DFT results

compound, symmetry, functional, result
HfSnSe4, Cmmm, PET-OMAD-S (machine-learned potential), cell volume V 314.4 Å³; number of formula units Z 2
ScNbGe, Pnma, DFT (r2SCAN), volume of the unit cell (Z = 4) 226.2 Å³
Zr5Al4, P6_3/mcm, DFT (r2SCAN), volume of the conventional unit cell (18 atoms) 357.5 Å³; volume per atom 19.86 Å³
TeO2, P2_1/c, r2SCAN+D4, cell volume V 720.5 Å³; number of atoms in the cell 48